First-principles data

Crystal, Symmetry, Functional, Result
MgPtZn, F-43m, MS-PBEl, cell volume (Z = 4) 224.1 Å³
gamma′-Fe4C, #221, PET-OMat-S (machine-learned potential), unit cell volume (Z = 1) 53.23 Å³
Cr6SnP, Pm-3, HSE06, cell volume V (8 atoms) 98.18 Å³; volume per atom 12.27 Å³
cesium iron chloride Cs2FeCl5, #14, r2SCAN+U+rVV10, unit-cell volume 1075 Å³; number of formula units Z 4
zirconium titanium tantalum nitride ZrTiTaN3, #156, PET-MAD-S 1.6 (machine-learned potential), unit-cell volume (Z = 1) 64.66 Å³
silver zirconium chloride Ag2ZrCl6, #148, HSE06+D3(BJ), conventional cell volume (hexagonal axes) 642.1 Å³; number of formula units Z 3
Na2WO4, Fd-3m, GGA-PBE, cell volume V (Z = 8) 791.4 Å³; volume per atom 14.13 Å³
Ca3AsBr3, #221, r²SCAN, conventional cell volume 208.4 Å³; number of formula units Z 1
WNCl3 (tungsten(VI) nitride chloride), #2, HSE06+D3, unit cell volume (20 atoms) 481.6 Å³
BaB2Se4, #66, r2SCAN+rVV10, cell volume V (Z = 4) 681.0 Å³
tetragonal perovskite barium metatitanate, -, GGA-PBE, conventional cell volume (5 atoms) 67.24 Å³
C12H19Cl3N2O, #1, r2SCAN+rVV10, cell volume (74 atoms) 706.7 Å³